| Formula | Space group | Theory | Result |
|---|---|---|---|
| VCr₂C | Cmcm | DFT (r2SCAN) | highest phonon frequency 683 cm-1; mean phonon frequency 332 cm-1; Debye temperature of the mean phonon frequency 636 K; widest phonon gap 87 cm-1; zero point energy 61.7 meV/atom; isochoric specific heat at 298 K 0.478 J/(g K) |
| NaH2PO4·2H2O | P212121 | DFT (r2SCAN) | highest phonon frequency 3722 cm-1; highest longitudinal phonon frequency at gamma 3722 cm-1; mean phonon frequency 962 cm-1; Debye temperature of the mean phonon frequency 1846 K; widest phonon gap 932 cm-1; zero point energy 178.9 meV/atom |